First-principles data

1. La3ScO6(21-34) surface [No. 148], LaO termination above LaO and O, from the bulk band edges: HSE surface electron affinity -0.26 eV
2. BaLaMgRuO6(100) surface [No. 82], 2 O termination above BaLaMgRuO2, from the bulk band edges: HSE surface electron affinity 4.17 eV
3. TlGaI4(001) surface [No. 14], I termination above I, from the bulk band edges: HSE surface electron affinity 3.60 eV
4. Ni(VO)2(PO4)2 [P21/c], (010) surface, ending in P over NiO4, from the bulk band edges: r2SCAN+U surface electron affinity 4.78 eV